| Formula | Symmetry | Theory | Superconducting Tc (mu* = 0.10) [K] | Superconducting Tc (mu* = 0.16) [K] |
|---|---|---|---|---|
| FeCu2Al7 intermetallic | No. 128 | PBEsol | 0.26 | 0.00 |
| Th | No. 225 | PBEsol + spin-orbit coupling | 1.0 | 0.27 |
| Ca2ZrIr3 intermetallic | No. 194 | PBEsol + spin-orbit coupling | 11 | 8.6 |
| Cu3Au-type VIr3 | - | PBEsol + spin-orbit coupling | 0.00 | 0.00 |
| Sc6SiSe5 | No. 12 | r²SCAN | 0.00 | 0.00 |
| SrIrP | P213 | PBEsol + spin-orbit coupling | 0.00 | 0.00 |
| YbMgGa4 | P-6m2 | r²SCAN | 0.00 | 0.00 |
| calcium magnesium oxide (Ca6Mg2O) | No. 225 | r²SCAN | 0.00 | 0.00 |
| Ba3Ga2Al3 | P63/mmc | r²SCAN | 2.9 | 1.2 |
| ullmannite-type PdSbS | P213 | r²SCAN | 0.00 | 0.00 |
| hafnium germanide (Hf5Ge3) | No. 193 | PBEsol + spin-orbit coupling | 0.00 | 0.00 |
| yttrium nickel carbide (YNiC) | No. 131 | r²SCAN | 0.00 | 0.00 |
| zirconium gallium nitride (Zr3GaN) | No. 63 | r²SCAN | 0.91 | 0.13 |
| L12 Cu3Al | Pm-3m | r²SCAN | 0.00 | 0.00 |
| C14 YMg2 | No. 194 | r²SCAN | 0.30 | 0.00 |
| YPd5Al2 intermetallic | No. 139 | r²SCAN | 0.00 | 0.00 |